Calculated properties

crystal	symmetry	functional	volume of the unit cell [Å³]	number of atoms in the cell
tetragonal BiNaS2	No. 141	r2SCAN+rVV10	367.8	16